Simulation summary

Formula  Space group  Method  Magnetic moment [μB/formula unit]
Pt<sub>3</sub>Pd<sub>3</sub>Ti<sub>2</sub>  P6<sub>3</sub>/mmc, no. 194  PBEsol  0.00